First-principles data

As measured, Bi2Te3 (tellurobismuthite, R-3m) has a band gap of 0.15 eV. When rhombohedral Bi2Te3 in R3m, rhombohedral is calculated with HSE06 hybrid DFT, the computed bandgap energy is 0.7 eV.

In experiments on GeSb4Te7 (amorphous), the optical gap is 0.5 eV (film, optical transmission). We ran HSE06 hybrid DFT on hexagonal GeSb4Te7 (shear strain of +4.5% between the [0001] and [1-100] directions) and found that its computed bandgap energy is 0.5 eV.

When Ca3In3Sn2VO14 in P321 is calculated with DD-r²SCANH, the computed bandgap energy is 3.7 eV.

We ran HSE06 hybrid DFT on trigonal ordered K0.5Li2.5Bi in P3m1, trigonal and found that its computed bandgap energy is 0.4 eV.

When α-MnMoO4 in C2/m, monoclinic is calculated with PBE+D3 (remark: D3 may have made this false), the computed bandgap energy is 1.1 eV.

We ran r2SCAN meta-GGA on Fe3Ru4Ga in Im-3m and found that its computed bandgap energy is 0.0 eV.

When orthorhombic Cd2LaNi in Cmcm, orthorhombic (uniaxial [010] strain of +1.5%) is calculated with DFT (PBEsol), the computed bandgap energy is 0.0 eV.

When L12 MnPt3 in Pm-3m (+1% biaxial strain in the (111) plane) is calculated with PBEsol+DMFT, the computed bandgap energy is 0.0 eV.